| Crystal | Space group | Method | Lattice vibrational entropy at 50 K [J/(mol K)] | Lattice vibrational entropy at 100 K [J/(mol K)] | Lattice vibrational entropy at 200 K [J/(mol K)] | Lattice vibrational entropy at 298 K [J/(mol K)] | Lattice vibrational entropy at 600 K [J/(mol K)] | Lattice vibrational entropy at 1000 K [J/(mol K)] | experiment |
|---|---|---|---|---|---|---|---|---|---|
| SnS | P212121 | r2SCAN+rVV10 | 13.2 | 31.4 | 58.8 | 77.0 | 110.8 | 136.2 | SnS (Pnma): standard entropy = 77 J/(mol K) (298 K, marked uncertain) |
| CuFO<sub>3</sub>Sb | P-1 | DFT (r2SCAN) | 8.4 | 30.6 | 79.8 | 121.8 | 211.2 | 284.4 | - |